| Formula | Symmetry | Theory | Spectral width of the indefinite-permittivity range [eV] | Average imaginary part of the interband relative permittivity (800–2500 nm) |
|---|---|---|---|---|
| LaPd4GaAl2 | R-3m | DFT (r2SCAN) | 0.00 | 39 |
| orthorhombic sodium barium arsenide (NaBaAs2) | Pnma | r²SCAN+rVV10 | 1.24 | 2.6 |
| monoclinic Sr-Mg-Al compound SrMg3Al | P21/m | DFT (r2SCAN) | 0.00 | 38 |
| tetragonal Ca-Ga-Bi compound CaGaBi2 | P4/mmm | r²SCAN+rVV10 | 0.00 | 47 |
| monoclinic Sr-Au-Zn compound Sr4Au5Zn2 | P2/m | DFT (r2SCAN) | 0.00 | 31 |
| Y2AuZn7 | P-4m2 | DFT (r2SCAN) | 0.00 | 35 |
| tetragonal Sc-Mg-Ir compound Sc5MgIr4 | P4/mmm | DFT (r2SCAN) | 0.00 | 50 |
| hexagonal lanthanum palladium platinum boride (LaPdPt3B) | P6/mmm | DFT (r2SCAN) | 0.00 | 36 |
| trigonal Sc-Cu-Au compound Sc3Cu2Au | P-3m1 | DFT (r2SCAN) | 0.00 | 21 |
| trigonal Ca-Ga-Al compound Ca2Ga6Al | P-3m1 | DFT (r2SCAN) | 0.00 | 60 |
| tetragonal nickel gallium antimonide (Ni9GaSb2) | P4/mmm | DFT (r2SCAN) | 0.00 | 54 |
| Ba2PtGa | P21/m | DFT (r2SCAN) | 0.00 | 25 |
| hexagonal Y-Ir-Pd-Al compound Y3Ir2PdAl3 | P-62m | DFT (r2SCAN) | 0.00 | 40 |
| tetragonal Sc-Ag compound Sc3Ag2 | I4/mmm | DFT (r2SCAN) | 0.00 | 29 |
| Nb4C2BiS | P-6m2 | DFT (r2SCAN) | 0.00 | 51 |
| Ca2NiZn2 | Ibam | DFT (r2SCAN) | 0.00 | 44 |
| rhombohedral Ca-Sc-Au compound CaSc3Au4 | R-3m | DFT (r2SCAN) | 0.00 | 30 |
| hexagonal strontium nickel germanide (SrNi3Ge2) | P63/mmc | DFT (r2SCAN) | 0.31 | 17 |
| monoclinic Ca-Pd-Ga compound Ca2Pd3Ga2 | C2/m | DFT (r2SCAN) | 0.00 | 35 |
| orthorhombic Y-Rh-Pd compound Y5RhPd2 | Pbam | DFT (r2SCAN) | 0.00 | 38 |
| tetragonal lanthanum platinum tin silicide (La2Pt4SnSi3) | P-4m2 | DFT (r2SCAN) | 0.00 | 29 |
| orthorhombic Nb-Ni-Zn compound NbNi2Zn2 | Cmmm | DFT (r2SCAN) | 0.00 | 47 |
| Mg2Ag3Ga2 | C2/m | DFT (r2SCAN) | 0.00 | 31 |